First-principles data

formula & symmetry & method & remark & result \\
\hline
Na$_2$AlI$_3$ & Immm & PBEsol & - & conventional cell volume 401.4 Å³; number of formula units Z 2 \\
Ba2O(CN2) & R-3m & HSE06+D3 & - & conventional cell volume (hexagonal axes, Z = 3) 355.3 Å³ \\
HfSnNO & R3m & PBEsol & - & conventional cell volume (hexagonal axes, 12 atoms) 187.8 Å³ \\
AlIn$_3$N$_4$ & Pm$\bar{3}$m & MACE-MPA-0 (machine-learned potential) & - & conventional cell volume 95.94 Å³; number of formula units Z 1 \\
SrMg$_2$InSn & Fmm2 & HSE06 & - & conventional cell volume (Z = 4) 561.4 Å³ \\
ordered CsAl$_{0.5}$Ga$_{0.5}$F$_4$ & I4/mmm & r2SCAN & - & conventional cell volume (24 atoms) 373.6 Å³; volume per atom 15.57 Å³ \\
Ir$_2$CoAl$_3$ & P4/mmm & LDA & - & conventional cell volume (6 atoms) 74.94 Å³ \\
HoCCl$_6$ & P$\bar{1}$ & r2SCAN+rVV10 & - & conventional cell volume 1511 Å³; number of formula units Z 8 \\
CoPt & Pmma & PBEsol & not the ground state & conventional cell volume (4 atoms) 51.77 Å³; volume per atom 12.94 Å³ \\
double perovskite Ba$_2$HoSbO$_6$ & - & PET-OMat-S (machine-learned potential) & not the ground state & conventional cell volume 614.3 Å³; number of atoms in the cell 40 \\
CaCu5 & P6/mmm & PBEsol & - & conventional cell volume (6 atoms) 86.94 Å³; volume per atom 14.49 Å³ \\
RbLiSe & P4/nmm & PBE & - & conventional cell volume 163.0 Å³; number of formula units Z 2 \\
L12 La3In & Pm-3m & PBE & - & conventional cell volume 130.9 Å³; number of atoms in the cell 4 \\
CaBF$_5$ & Pmn2$_1$ & SevenNet-0 (machine-learned potential) & - & conventional cell volume (14 atoms) 161.1 Å³ \\
Ba$_4$In$_3$ & R$\bar{3}$ & r2SCAN & - & conventional cell volume (hexagonal axes, 42 atoms) 1700 Å³; volume per atom 40.48 Å³ \\
anatase titanium dioxide & - & CHGNet 0.3.0 (machine-learned potential) & - & conventional cell volume (Z = 4) 140.6 Å³ \\